Simulation summary

HgNi3SbO8 (R-3m), start: HSE06
functional: G0W0 from HSE06
HSE06+G0W0 band gap: 1.67 eV
G0W0/HSE06 lowest spin-allowed direct bandgap: 1.89 eV
CBM spin splitting ΔE_CBM (G₀W₀/HSE06): 0.22 eV
VBM spin splitting (G0W0, HSE06 starting point): 0.41 eV